DFT results

r2SCAN+rVV10 gives NaPaS₃ (space group R3̄) an electrons per atom (filled shells, Pa 6d) of 2.7, an electrons per atom (filled shells, Pa 5f) of 1.6, a band centre from the valence band top (filled shells, Pa 5f) of -0.72 eV, an electrons per atom (filled shells, S 3p) of 4.5 and a band centre from the valence band top (filled shells, S 3p) of -1.22 eV. DFT-r2SCAN predicts that Ti2Pt2GaSb (space group I-42d) has an electrons per atom (filled shells, Ti 3d) of 2.8, a band centre from the valence band top (filled shells, Ti 3d) of -1.76 eV, an electrons per atom (filled shells, Pt 5d) of 8.9, a band centre from the valence band top (filled shells, Pt 5d) of -4.07 eV, an electrons per atom (filled shells, Ga 4s) of 1.3 and a band centre from the valence band top (filled shells, Ga 4s) of -6.39 eV. DFT-r2SCAN gives barium gadolinium tantalate (Ba₂GdTaO₆) (space group C2/m) an electrons per atom (filled shells, Ta 5d) of 2.4, a band centre from the valence band top (filled shells, Ta 5d) of -3.23 eV, an electrons per atom (filled shells, O 2p) of 5.1 and a band centre from the valence band top (filled shells, O 2p) of -1.75 eV. DFT-r2SCAN predicts that LaGeSbO6 (space group P312) has an electrons per atom (filled shells, Ge 4p) of 0.9, a band centre from the valence band top (filled shells, Ge 4p) of -3.86 eV, an electrons per atom (filled shells, Sb 5s) of 0.7, a band centre from the valence band top (filled shells, Sb 5s) of -7.30 eV, an electrons per atom (filled shells, Sb 5p) of 1.1 and a band centre from the valence band top (filled shells, Sb 5p) of -3.97 eV. DFT-r2SCAN predicts that Hf₃Mn₃Ge₂Si (space group P6̄2m) has an electrons per atom (filled shells, Hf 5d) of 3.2, a band centre from the Fermi level (filled shells, Hf 5d) of -2.40 eV, an electrons per atom (filled shells, Mn 3d) of 5.7, a band centre from the Fermi level (filled shells, Mn 3d) of -2.50 eV, an electrons per atom (filled shells, Ge 4s) of 1.3 and a band centre from the Fermi level (filled shells, Ge 4s) of -9.47 eV. DFT-r2SCAN gives Sc2Rh5GaB2 (space group P4/mbm) an electrons per atom (filled shells, Ga 4p) of 2.3, a band centre from the Fermi level (filled shells, Ga 4p) of -3.55 eV, an electrons per atom (filled shells, B 2p) of 2.5 and a band centre from the Fermi level (filled shells, B 2p) of -4.47 eV. DFT-r2SCAN predicts that SrAg₂Al (space group Pnma) has an electrons per atom (filled shells, Ag 4d) of 9.8, a band centre from the Fermi level (filled shells, Ag 4d) of -5.27 eV, an electrons per atom (filled shells, Al 3p) of 3.0 and a band centre from the Fermi level (filled shells, Al 3p) of -2.22 eV. DFT-r2SCAN gives LaRh₃Pd₂ (space group P6/mmm) an electrons per atom (filled shells, La 5d) of 2.0, a band centre from the Fermi level (filled shells, La 5d) of -2.54 eV, an electrons per atom (filled shells, La 4f) of 0.2, a band centre from the Fermi level (filled shells, La 4f) of -1.94 eV, an electrons per atom (filled shells, Rh 4d) of 8.2 and a band centre from the Fermi level (filled shells, Rh 4d) of -2.26 eV. r2SCAN+rVV10 gives CeOBr2 (space group P63/mmc) an electrons per atom (filled shells, Br 4p) of 5.2 and a band centre from the valence band top (filled shells, Br 4p) of -1.51 eV. DFT-r2SCAN gives Ho4Ni11In20 (space group C2/m) an electrons per atom (filled shells, In 5p) of 2.2 and a band centre from the Fermi level (filled shells, In 5p) of -3.41 eV. r2SCAN+rVV10 predicts that Cu₂CrTe₄ (space group I4̄2m) has an electrons per atom (filled shells, Te 5p) of 4.4 and a band centre from the Fermi level (filled shells, Te 5p) of -2.62 eV. r2SCAN+U predicts that Fe₂GeO₅ (space group Cmcm) has an electrons per atom (filled shells, Fe 3d) of 5.7, a band centre from the valence band top (filled shells, Fe 3d) of -5.46 eV, an electrons per atom (filled shells, Ge 4s) of 0.6, a band centre from the valence band top (filled shells, Ge 4s) of -7.79 eV, an electrons per atom (filled shells, Ge 4p) of 0.9 and a band centre from the valence band top (filled shells, Ge 4p) of -4.83 eV.